DFT results

1. In₀.₁₂₅Ga₀.₈₇₅N/In₀.₀₆₂₅Al₀.₁₈₇₅Ga₀.₇₅N, strained to In₀.₁₂₅Ga₀.₈₇₅N (0001): HSE06 + SOC (remark: this method failed a lab check: barrier for holes) valence band offset E_v(first layer) − E_v(second layer) 0.182 eV
2. rhombohedral RhNiTi₂Sb₂ (R3m): DFT (r2SCAN) PDOS(E_F) of titanium 3d orbitals per eV per atom of Ti 1.31, PDOS(E_F) of nickel 3d orbitals per eV per atom of Ni 0.44, PDOS(E_F) of rhodium 4d orbitals per eV per atom of Rh 0.19, PDOS(E_F) of antimony 5s orbitals per eV per atom of Sb 0.010, PDOS(E_F) of antimony 5p orbitals per eV per atom of Sb 0.12
3. Mg5Tc2N8 (Pm), compare: mixture: DFT-LDA LDA equilibrium volume 13.19 Å^3/atom, E_f (LDA) -0.687 eV per atom
4. monoclinic Fe₂SbI₈ (Cm), Sb-121 Moessbauer spectrometry: r2SCAN+rVV10 Sb isomer shift relative to InSb -7.80 mm/s, Sb quadrupole interaction eQV_zz 0.87 mm/s, EFG tensor eigenvalue V_zz for Sb -1.99 ×10²¹ V/m², EFG asymmetry (Sb) 0.13
5. tetragonal Pb₂OPo (P4/nmm): PET-MAD-S 1.6 (machine-learned potential) average volume per atom 29 Å^3/atom
6. monoclinic Np₂RhLi₃Se₆ (C2/m): DFT (r2SCAN) net magnetization 0.35 T
7. rhombohedral U₃PaCs₂O₁₂ (R3̄m): DFT (r2SCAN) average atomic basin volume of cesium from Bader analysis 41.9 Å^3, average atomic basin volume of protactinium from Bader analysis 15.8 Å^3, average atomic basin volume of uranium from Bader analysis 14.6 Å^3, average atomic basin volume of oxygen from Bader analysis 17.2 Å^3
8. orthorhombic GaBa₂TeS₅ (Cmc2₁): r2SCAN+rVV10 ΔE_f -1.3 eV per atom
9. La4Rh3Ga (Pmm2): DFT (r2SCAN) 5d-projected electron count per La site in the occupied bands 2.1, mean energy of the filled lanthanum 5d states measured from the Fermi level -2.06 eV, 4f-projected electron count per La site in the occupied bands 0.2, mean energy of the filled lanthanum 4f states measured from the Fermi level -1.72 eV, 4d-projected electron count per Rh site in the occupied bands 8.4, mean energy of the filled rhodium 4d states measured from the Fermi level -2.27 eV
10. Si₀.₃₃₃₃O₀.₆₆₆₇ glass, vanadium incorporated on the Si site, mean over sites: hybrid DFT (HSE06) (remark: this method failed its lab check; a learned potential made the glass; HSE06 spreads holes too much in silica; often metastable) (1−/2−) CTL above the VBM 7.94 eV, (1−/2−) CTL below the CBM -0.45 eV
11. orthorhombic CoZrSc₂(011) (Cmcm), no spin: DFT (r2SCAN) surface formation energy 1.5 J/m^2
12. RbY5Se8 (C2/m): r2SCAN + SOC spin-orbit splitting energy Δ_0 of the valence band 0.37 eV, valence-band spin splitting Δ_v 0.00 meV, linear spin-splitting coefficient for holes 0.00 eV Å, conduction-band spin splitting Δ_c 0.00 meV, linear spin-splitting coefficient of the conduction band 0.00 eV Å
13. tetragonal Al₂GaCu₅ (I4/mmm): DFT (r2SCAN) 3d-projected electron count per Cu site in the occupied bands 9.7, mean energy of the filled copper 3d states measured from the Fermi level -3.88 eV, 4s-projected electron count per Ga site in the occupied bands 1.2, mean energy of the filled gallium 4s states measured from the Fermi level -7.57 eV, 4p-projected electron count per Ga site in the occupied bands 2.9, mean energy of the filled gallium 4p states measured from the Fermi level -4.16 eV
14. TiRhP (P-62m), (10-10) surface, 16.2 Å film: MS-PBEl mean density of states in a window of roughly ±0.2 eV centred on E_F 0.786 states/eV per atom
15. cubic Ir₇Dy₄Ge₆ (Im3̄m): DFT (r2SCAN) resistivity ρ at 300 K 43 uOhm cm
16. wurtzite cadmium sulfide (P6₃mc), CB electrons: HSE06 + SOC (PF/τ)_max (300 K) 1.7 ×10¹⁰ W/(m K² s), (PF/τ)_max (600 K) 4.6 ×10¹⁰ W/(m K² s), (PF/τ)_max (900 K) 8.3 ×10¹⁰ W/(m K² s)